Simulation summary

compound & symmetry & theory & result \\
\hline
BaZnSn$_2$F$_8$ & No. 2 & r²SCAN+rVV10 & calculated band gap energy E$_g$ of the free-standing monolayer 5.02 eV; calculated lowest single-layer direct bandgap 5.04 eV; calculated energy gap of an isolated layer including spin–orbit effects 4.99 eV \\
Nb2Te6I & P21/c & HSE & calculated band gap energy E$_g$ of the free-standing monolayer 1.30 eV \\
RhTeBr & No. 156 & r²SCAN+rVV10 & calculated band gap energy E$_g$ of the free-standing monolayer 1.71 eV; calculated lowest single-layer direct bandgap 1.88 eV \\
ThH2Cl2 & R-3m & r²SCAN+rVV10 & calculated band gap energy E$_g$ of the free-standing monolayer 3.41 eV; calculated lowest single-layer direct bandgap 4.00 eV; calculated energy gap of an isolated layer including spin–orbit effects 3.22 eV \\
Ca$_4$O$_3$(OH)$_2$ & No. 164 & HSE & calculated band gap energy E$_g$ of the free-standing monolayer 4.31 eV \\
AuSeO$_3$ & No. 2 & r²SCAN+rVV10 & calculated band gap energy E$_g$ of the free-standing monolayer 0.47 eV; calculated lowest single-layer direct bandgap 0.83 eV; calculated energy gap of an isolated layer including spin–orbit effects 0.42 eV \\
UO$_2$F$_2$ (uranyl fluoride) & No. 166 & HSE & calculated band gap energy E$_g$ of the free-standing monolayer 5.10 eV \\
C$_{13}$H$_{10}$CuN$_2$O$_4$ & No. 4 & HSE & calculated band gap energy E$_g$ of the free-standing monolayer 3.76 eV \\
FeCrO$_2$F$_2$ & No. 25 & HSE & calculated band gap energy E$_g$ of the free-standing monolayer 3.24 eV \\
CaSnCl$_4$ & No. 12 & HSE & calculated band gap energy E$_g$ of the free-standing monolayer 4.00 eV \\